At the DFT-r2SCAN level, tetragonal Mg6RhPt (I4/mmm) shows an energy above hull of 75 meV/atom, a cohesive energy of 3.08 eV/atom, a states at Fermi level of 0.33 per eV per atom, an unenhanced Sommerfeld coefficient of 6.16 mJ/(mol K²), a density of 4.94 g/cm³ and a formation energy with spin-orbit coupling of -0.396 eV/atom.

At the DFT-r2SCAN level, cubic Ti6SnSb (Pm-3) shows an energy above hull of 4 meV/atom, a cohesive energy of 4.63 eV/atom, a states at Fermi level of 1.01 per eV per atom, an unenhanced Sommerfeld coefficient of 19.12 mJ/(mol K²), a density of 6.06 g/cm³ and a formation energy with spin-orbit coupling of -0.389 eV/atom.

According to DFT-r2SCAN, monoclinic Ca4Ag5Au2 (P2/m) has an energy above hull of 63 meV/atom, a cohesive energy of 3.09 eV/atom, a states at Fermi level of 0.35 per eV per atom, an unenhanced Sommerfeld coefficient of 9.1 mJ/(mol K²), a density of 6.97 g/cm³ and a formation energy with spin-orbit coupling of -0.412 eV/atom.

At the DFT-r2SCAN level, tetragonal La5ScZn4 (P4/mmm) shows an energy above hull of 50 meV/atom, a cohesive energy of 3.20 eV/atom, a states at Fermi level of 0.84 per eV per atom, an unenhanced Sommerfeld coefficient of 19.7 mJ/(mol K²) and a density of 6.06 g/cm³.

At the DFT-r2SCAN level, Fe3Rh3Pt2 (Pmmm) shows an energy above hull of 41 meV/atom, a cohesive energy of 5.42 eV/atom, a states at Fermi level of 0.65 per eV per atom, an unenhanced Sommerfeld coefficient of 12.32 mJ/(mol K²), a density of 13.14 g/cm³ and a formation energy with spin-orbit coupling of -0.207 eV/atom.

At the DFT-r2SCAN level, tetragonal UNiP2 (I4/mmm) shows an energy above hull of 43 meV/atom, a cohesive energy of 5.15 eV/atom, a states at Fermi level of 0.50 per eV per atom, an unenhanced Sommerfeld coefficient of 4.68 mJ/(mol K²), a density of 9.20 g/cm³ and a formation energy with spin-orbit coupling of -0.938 eV/atom.

According to DFT-r2SCAN, orthorhombic FeNi6Zn5 (Cmmm) has an energy above hull of 20 meV/atom, a cohesive energy of 3.54 eV/atom, a states at Fermi level of 0.35 per eV per atom, an unenhanced Sommerfeld coefficient of 10.0 mJ/(mol K²) and a density of 8.81 g/cm³.

At the DFT-r2SCAN level, monoclinic Ti4Ni3Cu (P2) shows an energy above hull of 64 meV/atom, a cohesive energy of 4.85 eV/atom, a states at Fermi level of 0.83 per eV per atom, an unenhanced Sommerfeld coefficient of 15.76 mJ/(mol K²) and a density of 6.57 g/cm³.

According to DFT-r2SCAN, monoclinic ZrSnO4 (C2/c) has an isochoric heat capacity (50 K) of 12.6 J/(mol K), an isochoric heat capacity (100 K) of 42.0 J/(mol K), an isochoric heat capacity (200 K) of 87.6 J/(mol K), an isochoric heat capacity (298 K) of 112.2 J/(mol K), an isochoric heat capacity (600 K) of 138.0 J/(mol K) and an isochoric heat capacity (1000 K) of 145.2 J/(mol K).

According to PBEsol+DMFT, monoclinic NbTe2 has an electronic heat capacity coefficient γ of 3.171 mJ/(mol K²). Experimentally, it has a Sommerfeld coefficient of 3 mJ/(mol K²).

According to DFT-r2SCAN, tetragonal Sc4Pt (I4/m) has an energy above hull of 77 meV/atom, a cohesive energy of 4.91 eV/atom, a states at Fermi level of 0.53 per eV per atom, an unenhanced Sommerfeld coefficient of 6.20 mJ/(mol K²), a density of 5.68 g/cm³ and a formation energy with spin-orbit coupling of -0.545 eV/atom.

At the DFT-r2SCAN level, Ca3Cu6As5 (Pmmn) shows an energy above hull of 8 meV/atom, a cohesive energy of 3.75 eV/atom, a states at Fermi level of 0.28 per eV per atom, an unenhanced Sommerfeld coefficient of 9.4 mJ/(mol K²) and a density of 5.95 g/cm³.

According to DFT-r2SCAN, tetragonal AgAlSiS4 (I-4) has a vibrational entropy (50 K) of 25.2 J/(mol K), a vibrational entropy (100 K) of 65.8 J/(mol K), a vibrational entropy (200 K) of 137.9 J/(mol K), a vibrational entropy (298 K) of 193.2 J/(mol K), a vibrational entropy (600 K) of 304.5 J/(mol K) and a vibrational entropy (1000 K) of 391.3 J/(mol K).

At the PET-OMat, harmonic, on a structure that the potential relaxed and DFT didn't level, tetragonal CaIr2O5 (P42/mnm) shows a ratio of the lowest phonon gap's upper edge to its lower (1 if there is no gap) by a learned potential of 1.1, a zero-point energy by a learned potential of 67.3 meV per atom and a vibrational entropy at 298 K by a learned potential of 150.4 J/(mol K).

According to PBEsol+DMFT, tetragonal TaVGe (P4/nmm) has an electronic heat capacity coefficient γ of 4.404 mJ/(mol K²).

According to DFT-r2SCAN, Sc3Pd12Sb (P4/mmm) has an energy above hull of 3 meV/atom, a cohesive energy of 4.74 eV/atom, a states at Fermi level of 0.36 per eV per atom, an unenhanced Sommerfeld coefficient of 13.6 mJ/(mol K²), a density of 10.07 g/cm³ and a formation energy with spin-orbit coupling of -0.749 eV/atom.

At the r²SCAN, harmonic, at constant volume level, trigonal SrMg2Bi2 (P-3m1) shows a harmonic heat capacity at 298 K by r2SCAN of 120.0 J/(mol K).

According to DFT-r2SCAN, monoclinic Sc2Mn3Ru (C2/m) has a cohesive energy of 4.28 eV/atom, a states at Fermi level of 0.65 per eV per atom, an unenhanced Sommerfeld coefficient of 9.24 mJ/(mol K²) and a density of 6.03 g/cm³.

According to DFT-r2SCAN, tetragonal Ti5VRh4 (P4/mmm) has an energy above hull of 40 meV/atom, a cohesive energy of 5.66 eV/atom, a states at Fermi level of 0.93 per eV per atom, an unenhanced Sommerfeld coefficient of 21.9 mJ/(mol K²) and a density of 7.86 g/cm³.

According to DFT-r2SCAN, Pd3Ag4 (Immm) has an energy above hull of 6 meV/atom, a cohesive energy of 3.47 eV/atom, a states at Fermi level of 0.36 per eV per atom, an unenhanced Sommerfeld coefficient of 5.88 mJ/(mol K²) and a density of 11.02 g/cm³.

According to PBEsol+DMFT, D019 MoIr3 has an electronic heat capacity coefficient γ of 6.944 mJ/(mol K²).

At the DFT-r2SCAN level, monoclinic Ca2AlSbO6 (P21/c) shows a vibrational entropy (50 K) of 5 J/(mol K), a vibrational entropy (100 K) of 31 J/(mol K), a vibrational entropy (200 K) of 103 J/(mol K), a vibrational entropy (298 K) of 170 J/(mol K), a vibrational entropy (600 K) of 318 J/(mol K) and a vibrational entropy (1000 K) of 439 J/(mol K).

According to DFT-r2SCAN, monoclinic Cu8Al2Ge (C2/m) has an energy above hull of 42 meV/atom, a cohesive energy of 3.94 eV/atom, a states at Fermi level of 0.26 per eV per atom, an unenhanced Sommerfeld coefficient of 6.7 mJ/(mol K²) and a density of 7.82 g/cm³.

At the PBEsol+DMFT level, Mo3W3Si2 (R32) (1 + 1 superlattice) shows an electronic heat capacity coefficient γ of 8.928 mJ/(mol K²).

According to DFT-r2SCAN, tetragonal TiNbV (P4/nmm) has an energy above hull of 68 meV/atom, a cohesive energy of 5.23 eV/atom, a states at Fermi level of 1.01 per eV per atom, an unenhanced Sommerfeld coefficient of 7.14 mJ/(mol K²) and a density of 6.39 g/cm³.

At the DFT-r2SCAN level, monoclinic ZnTi5N6 (C2/m) shows an energy above hull of 56 meV/atom, a cohesive energy of 6.08 eV/atom, a states at Fermi level of 0.36 per eV per atom, an unenhanced Sommerfeld coefficient of 10.1 mJ/(mol K²) and a density of 5.64 g/cm³.

According to DFT-r2SCAN, rhombohedral Cr4Se3S3 (R3) has an isochoric heat capacity (50 K) of 42 J/(mol K), an isochoric heat capacity (100 K) of 123 J/(mol K), an isochoric heat capacity (200 K) of 201 J/(mol K), an isochoric heat capacity (298 K) of 226 J/(mol K), an isochoric heat capacity (600 K) of 243 J/(mol K) and an isochoric heat capacity (1000 K) of 247 J/(mol K).

At the r²SCAN+rVV10 level, amorphous 62.1ZnO–24.2In2O3–13.7SnO2 (mol%) (remark: a learned potential made the glass) shows a vibrational entropy at 300 K of 2.75 k_B per atom and a zero-point energy of 59.4 meV/atom.

According to PET-MAD, harmonic, on a structure that the potential relaxed and DFT didn't, orthorhombic SrMg5Ge3 (Pnma) has a ratio of the lowest phonon gap's upper edge to its lower (1 if there is no gap) by a learned potential of 1.06, a zero-point energy by a learned potential of 33.2 meV per atom and a vibrational entropy at 298 K by a learned potential of 288.0 J/(mol K).

At the PBEsol+DMFT level, tetragonal Y2FeAu (P4/mmm) shows an electronic heat capacity coefficient γ of 13.496 mJ/(mol K²).

According to r²SCAN, harmonic, at constant volume, orthorhombic LaScS3 (Pnma) (element: La) has a harmonic heat capacity at 298 K by r2SCAN of 114.5 J/(mol K).

According to PBEsol+DMFT, tetragonal LaRhPdSi2 (I-4m2) has an electronic heat capacity coefficient γ of 7.785 mJ/(mol K²).